Calculated properties

Task: estimate the r2SCAN result for Ba2Pt6GaSb (space group C2/m).
Answer: modulus of rigidity 35.3 GPa, tensile modulus 94.5 GPa, Poisson's ratio (μ) 0.34, crystal density 11.8 g/cm^3, bulk modulus 97.6 GPa and AU 0.31

Task: estimate the r2SCAN result for ScRh₅Zn₄ (space group No. 123).
Answer: modulus of rigidity 78.2 GPa, tensile modulus 206 GPa, Poisson's ratio (μ) 0.31, crystal density 9.81 g/cm^3, bulk modulus 183 GPa and AU 0.31